{"compound": "Bi3 La1 Se6", "space_group": "P21/m", "method": "r2SCAN+rVV10", "conduction-band effective mass [m_e]": 0.69}
{"compound": "Hg3 Mg6 S5 Se1 Te3", "space_group": "P31m", "method": "r2SCAN+D3(BJ)", "conduction-band effective mass [m_e]": 0.14}
{"compound": "Br3 Cl2 Tl5", "space_group": "C2/m", "method": "r²SCAN", "remark": "doubtful", "conduction-band effective mass [m_e]": 0.33}
{"compound": "InAl5As3P3", "space_group": "P3m1", "system": "-0.75% uniaxial strain along [11-20]", "method": "GLLB-SC", "remark": "doubtful", "conduction-band effective mass [m_e]": 0.34}
{"compound": "Sr2YPaN4", "space_group": "P2/m", "method": "r²SCAN", "conduction-band effective mass [m_e]": 0.49}
{"compound": "Hf1 O8 Sn3", "space_group": "P2", "method": "PBEsol", "conduction-band effective mass [m_e]": 0.27}
{"compound": "C10H22MnN4O16P4", "space_group": "P-1", "system": "at 5 GPa", "method": "HSE06", "remark": "doubtful", "conduction-band effective mass [m_e]": 6.82}
{"compound": "Pb4CdSTe4", "space_group": "R-3m", "method": "r2SCAN+SOC", "remark": "doubtful: the gap is so narrow that the bands may be inverted", "conduction-band effective mass [m_e]": 0.08}
{"compound": "MgPtCl6", "space_group": "C2/m", "method": "r2SCAN+rVV10", "conduction-band effective mass [m_e]": 2.10}
{"compound": "C12H15N7O2", "space_group": "P21/m", "method": "r2SCAN+rVV10", "conduction-band effective mass [m_e]": 12.00}
{"compound": "Cr1 Na1 O4 Ti1", "space_group": "Imma", "method": "r2SCAN+U", "conduction-band effective mass [m_e]": 2.10}
{"compound": "Al1 K1 S4", "space_group": "P-1", "method": "r2SCAN+rVV10", "conduction-band effective mass [m_e]": 1.80}
{"compound": "ScBiS2", "space_group": "P1", "method": "r²SCAN", "remark": "doubtful", "conduction-band effective mass [m_e]": 0.50}
{"compound": "F6 Li1 Ni1 Pd1", "space_group": "P42nm", "method": "r2SCAN+U", "conduction-band effective mass [m_e]": 9.40}
{"compound": "Gd1 O4 Rb2 Tm1", "space_group": "P-3m1", "method": "r²SCAN", "conduction-band effective mass [m_e]": 0.72}
{"compound": "Ag2 Cl5 Rb3", "space_group": "Immm", "method": "r2SCAN+rVV10", "conduction-band effective mass [m_e]": 0.50}
{"compound": "AgAuGa2Se4", "space_group": "I-4", "method": "HISS", "conduction-band effective mass [m_e]": 0.10}
{"compound": "yttrium iodide", "space_group": "R-3", "method": "r2SCAN+rVV10", "conduction-band effective mass [m_e]": 1.60}
{"compound": "Al1 In1 N4 Sc2", "space_group": "P2/m", "method": "mTASK", "conduction-band effective mass [m_e]": 0.52}
{"compound": "Br6 Li2 Pa1", "space_group": "P-31m", "method": "r2SCAN+rVV10", "conduction-band effective mass [m_e]": 17.00}
{"compound": "boron sulfide", "space_group": "P21/c", "method": "r2SCAN+rVV10", "conduction-band effective mass [m_e]": 0.97}
{"compound": "B1 Li1 Mg1 N2", "space_group": "I-4m2", "method": "r²SCAN", "conduction-band effective mass [m_e]": 0.48}
{"compound": "O6 Os1 Ra2 Y1", "space_group": "Fm-3m", "method": "r²SCAN", "conduction-band effective mass [m_e]": 0.81}
{"compound": "C16H11BrO", "space_group": "P21/c", "system": "at 2 GPa", "method": "r2SCAN+D3(BJ)-ATM", "remark": "doubtful", "conduction-band effective mass [m_e]": 6.44}
{"compound": "Sr2YbRuO6", "space_group": "P21/c", "method": "r²SCAN", "conduction-band effective mass [m_e]": 20.00}
{"compound": "Cr1 O8 Rb3 V2", "space_group": "P-3m1", "method": "r2SCAN+U", "conduction-band effective mass [m_e]": 3.20}
{"compound": "Cl6 H16 N5 O3 Rh1", "space_group": "R32", "method": "r2SCAN+rVV10", "conduction-band effective mass [m_e]": 1.90}
{"compound": "silicon tetrafluoride", "space_group": "C2/c", "method": "mTASK", "conduction-band effective mass [m_e]": 0.70}
{"compound": "Te4 V5", "space_group": "C2/m", "method": "HSE06", "conduction-band effective mass [m_e]": 0.63}
{"compound": "F1 Na3 O4 W1", "space_group": "Pnma", "method": "r²SCAN", "conduction-band effective mass [m_e]": 0.64}
{"compound": "Ni1 P1 S4", "space_group": "P-1", "method": "r2SCAN+rVV10", "conduction-band effective mass [m_e]": 5.60}
{"compound": "Mo2 S7 Se1 W2", "space_group": "P3m1", "method": "optB88-vdW", "conduction-band effective mass [m_e]": 0.66}